Simulation summary

compound	space group	functional	remark	result
TaNbIn	I4mm	DFT (PBEsol)	-	unit cell volume (Z = 2) 112.8 Å³
6H-CdI2	P3m1	r2SCAN+rVV10	-	unit cell volume 323.1 Å³; number of formula units Z 3
Sn3Pb3C4Ge2	P3m1	DFT-LDA	-	unit cell volume (Z = 1) 252.7 Å³
3R-NbS2	R3m	rVV10	-	unit cell volume (hexagonal axes, 9 atoms) 180.2 Å³
HfZr4O10	R-3m	SevenNet-l3i5 (machine-learned potential)	-	unit cell volume (hexagonal axes) 507.7 Å³; number of atoms in the cell 45
Mn3Co3Ga2	Pmmm	r2SCAN meta-GGA	-	unit cell volume (Z = 1) 102.1 Å³
TiNiIrPt	Pmmm	r2SCAN meta-GGA	-	unit cell volume (Z = 1) 54.68 Å³
K2Mg2PBi	P4mm	DFT-LDA	-	unit cell volume 164.7 Å³; number of atoms in the cell 6
B11 ZrAg	P4/nmm	DFT (PBEsol)	-	unit cell volume 77.51 Å³; number of formula units Z 2
MnCdCl2	C2/m	DFT (PBEsol)	-	unit cell volume 195.9 Å³; number of atoms in the cell 8; volume per atom 24.48 Å³
Ir3AgCu4	Cm	DFT (PBEsol)	-	unit cell volume (Z = 2) 211.9 Å³
Sr3GeBr2	Immm	r2SCAN+rVV10	-	unit cell volume 399.4 Å³; number of formula units Z 2
RuIr5Ga4	P4/mmm	r2SCAN meta-GGA	-	unit cell volume (Z = 1) 139.2 Å³
V3IrGeSi3	R3	DFT (PBEsol)	-	unit cell volume (hexagonal axes) 316.9 Å³; number of formula units Z 3; volume per atom 13.20 Å³
Li2MgZrSe2S2	P2/m	r2SCAN meta-GGA	-	unit cell volume (8 atoms) 155.3 Å³; volume per atom 19.41 Å³
Y3Ag4InO8	R-3m	MACE-MPA-0 (machine-learned potential)	-	unit cell volume (hexagonal axes, Z = 3) 805.3 Å³; volume per atom 16.78 Å³
C6H12N2S4	P-1	r2SCAN+D3(BJ)	-	unit cell volume (Z = 1) 250.8 Å³; volume per atom 10.45 Å³
BiScO3	P3m1	DFT (PBE)	-	unit cell volume 68.95 Å³; number of atoms in the cell 5; volume per atom 13.79 Å³
CaGa2Si2As4	R-3m	r2SCAN+rVV10	-	unit cell volume (hexagonal axes, Z = 3) 612.6 Å³
NiSnTe3	Pnma	r2SCAN+rVV10	-	unit cell volume 526.4 Å³; number of formula units Z 4
BiSeBr	P3m1	DFT-LDA	-	unit cell volume 88.07 Å³; number of formula units Z 1
IrO2F2	I41md	r2SCAN meta-GGA	-	unit cell volume (20 atoms) 271.0 Å³
Zn2GaAl	C2/m	MACE-MPA-0 (machine-learned potential)	doubtful: it relaxed to a cell whose proportions differ from the given one's by over 8%	unit cell volume (8 atoms) 131.9 Å³
HgGe4S5	I4/mmm	vdW-DF-C09	-	unit cell volume 397.4 Å³; number of formula units Z 2; volume per atom 19.87 Å³